Calculated properties

crystal  space group  functional  result
AgCuScCl6  C2/c  r2SCAN+U  mean Bader atomic volume of silver 20.1 Å^3; mean Bader atomic volume of copper 10.8 Å^3; mean Bader atomic volume of scandium 9.7 Å^3; mean Bader atomic volume of chlorine 28.0 Å^3
Pd2Pt3Cu2  C2/m  r2SCAN meta-GGA  mean Bader atomic volume of palladium 15.1 Å^3; mean Bader atomic volume of platinum 16.1 Å^3; mean Bader atomic volume of copper 10.7 Å^3
LaRhAg2  I4/mmm, tetragonal  r2SCAN meta-GGA  mean Bader atomic volume of lanthanum 19.4 Å^3; mean Bader atomic volume of rhodium 21.3 Å^3; mean Bader atomic volume of silver 19.5 Å^3
Ce8CoS17  C2/m  r2SCAN meta-GGA  mean Bader atomic volume of cerium 18.1 Å^3; mean Bader atomic volume of cobalt 9.6 Å^3; mean Bader atomic volume of sulfur 25.1 Å^3
CaMgPt2P2  Pmc2_1, orthorhombic  r2SCAN meta-GGA  mean Bader atomic volume of calcium 12.7 Å^3; mean Bader atomic volume of magnesium 6.2 Å^3; mean Bader atomic volume of platinum 24.7 Å^3; mean Bader atomic volume of phosphorus 20.7 Å^3
Ca3YSe4  Cmmm, orthorhombic  r2SCAN+rVV10  mean Bader atomic volume of calcium 13.7 Å^3; mean Bader atomic volume of yttrium 16.1 Å^3; mean Bader atomic volume of selenium 35.7 Å^3
Ag2In2SiS6  Cc, monoclinic  r2SCAN meta-GGA  mean Bader atomic volume of silver 21.6 Å^3; mean Bader atomic volume of indium 18.1 Å^3; mean Bader atomic volume of silicon 5.4 Å^3; mean Bader atomic volume of sulfur 28.3 Å^3
KTe2O6  C2/m  r2SCAN meta-GGA  mean Bader atomic volume of potassium 21.5 Å^3; mean Bader atomic volume of tellurium 10.0 Å^3; mean Bader atomic volume of oxygen 14.9 Å^3